According to DFT-r2SCAN, MgAg4Ga4 [No. 12] has a C55 of 17.1 GPa, a C66 of 16.7 GPa, a C25 of 9.0 GPa, a C35 of -5.9 GPa and a C46 of 5.0 GPa. At the DFT-r2SCAN level, Ba3Ir2Ga3 [No. 63] shows a C44 of 20.6 GPa, a C55 of 15.9 GPa and a C66 of 9.6 GPa. At the DFT-r2SCAN level, CaScAl4 [No. 216] shows a C11 of 155 GPa, a C12 of 36.7 GPa and a C44 of 54.5 GPa. At the r²SCAN+U level, CaV(BO3)2 [P-1] shows a C11 of 297 GPa, a C12 of 103 GPa, a C13 of 81.3 GPa, a C22 of 288 GPa, a C23 of 85.4 GPa and a C33 of 149 GPa. At the DFT-r2SCAN level, Ba2CuO4 [I4/mmm] shows a C11 of 177 GPa, a C12 of 70.6 GPa, a C13 of 57.5 GPa, a C33 of 168 GPa, a C44 of 35.0 GPa and a C66 of 62.8 GPa. At the DFT-r2SCAN level, Pr3AsS5Cl2 [No. 9] shows a C46 of -5.1 GPa. At the DFT-r2SCAN level, Pd7Ga [Fm-3m] shows a C11 of 217 GPa, a C12 of 166 GPa and a C44 of 66.6 GPa. According to r²SCAN+rVV10, Y6As2TeSe3 [No. 12] has a C46 of -12.1 GPa.